[Boltzmann equation in r²SCAN, with Ga's mass set to 26] MgGa2SiN4 [I-42m], temperature: 300, grain: 20, mass of: Ga, mass: 26.0: average lattice thermal conductivity at 300 K for a grain size of 20 nm (BTE, r2SCAN, atomic mass of one element modified) = 18.11 W/(m·K)